First-principles data

Pb6SnSe4Te3 in Cm, neutral Pb vacancy (site 1 of 6), 42-atom cell, from the pure elements; HSE06 hybrid DFT (remark: doubtful: it includes the strain energy of another functional's geometry); E<sub>f</sub>: 2.15 eV
Ta<sub>3</sub>VN<sub>4</sub> in P-6m2, neutral vanadium vacancy (Vac<sub>V</sub>), 32-atom cell, from the pure elements; PET-OMat-S (machine-learned potential); E<sub>f</sub>: 3.17 eV
Y<sub>4</sub>HfNb<sub>2</sub>O<sub>12</sub> in C2/m, neutral Y vacancy (V<sub>Y</sub>), Y-rich; r2SCAN meta-GGA; E<sub>f</sub>: 6.73 eV
Sc2TiZnN in P4/mmm, neutral N interstitial, 30-atom cell, from the pure elements; BLYP (remark: doubtful: it includes the strain energy of another functional's geometry); E<sub>f</sub>: -2.73 eV